According to r2SCAN, Rh₃Ir₃Pt [R3̄, rhombohedral] has a worst-axis resistivity scaling figure of merit ρ_0 × λ of 6.17 ×10⁻¹⁶ Ω m².
According to r2SCAN+rVV10, Na₂ZnGe₂Se₆ [I4/mcm, tetragonal] has an EFG V_zz (Na) of 1.02 ×10²¹ V/m², an asymmetry parameter η of the Na EFG tensor of 0.00, a magnitude of C_Q(Na) of 2.56 MHz, a highest pure quadrupole resonance frequency of sodium of 1.28 MHz, an EFG V_zz (Zn) of -1.17 ×10²¹ V/m² and an asymmetry parameter η of the Zn EFG tensor of 0.00.
At the r2SCAN level, NiPd₁₂Bi₃ [P4/mmm, tetragonal] shows a DOS at E_F of 0.44 per eV per atom.
At the r2SCAN level, CaAuGa₆ [P4/mmm, tetragonal] (5 GPa) shows a lattice constant a of 4.201 Å, a unit cell dimension c of 8.268 Å, a theoretical density of 7.458 g/cm3 and a mean nearest-neighbor separation of 2.591 Å.
At the r2SCAN+U level, CdNi2TeO6 [R3] shows a V/N of 11.3 Å3/atom.
At the HSE06 level, KLiZn3O4 [Cm] shows a calculated min. direct gap of 3.35 eV.
According to r2SCAN, the point defect P_O in melt-quenched amorphous lanthanum-oxygen (40 at.% La and 60 at.% O) (average over sites, Fermi level at the valence band maximum, references black phosphorus and molecular O₂) (remark: the same calculation in HSE06 failed its lab check; a learned potential made the glass) has an E_form for charge state +1 of 2.32 eV, an E_form for charge state 0 of 4.68 eV and an E_form for charge state -1 of 6.26 eV.
At the r2SCAN shifted to the HSE06 gap level, AgBiPdS₃ [P2₁2₁2₁, orthorhombic] shows a calculated onset–gap separation (E_onset − E_gap) of 0.07 eV, a lowest photon energy with direct absorption coefficient α_dir ≥ 10 μm⁻¹ of 1.87 eV, a direct absorption coefficient at 589 nm of 28 per μm and a limiting efficiency of a 0.5-micrometre-thick solar cell based on the direct absorption spectrum of 29.1 %.